With r2SCAN + spin-orbit coupling, we obtain for electron carriers in Au₂BaTe₂ (I4₁/amd) a Seebeck coefficient α for a doping density of 1e+18/cm³ at room temperature of -436 uV/K, a Seebeck coefficient α for a doping density of 1e+19/cm³ at room temperature of -242 uV/K and a Seebeck coefficient α for a doping density of 1e+20/cm³ at room temperature of -84 uV/K.

With HSE06 + spin-orbit coupling, we obtain for electron carriers in AsCa₄OSb (I4mm) a Seebeck coefficient α for a doping density of 1e+18/cm³ at room temperature of -354 uV/K, a Seebeck coefficient α for a doping density of 1e+19/cm³ at room temperature of -170 uV/K and a Seebeck coefficient α for a doping density of 1e+20/cm³ at room temperature of -51 uV/K.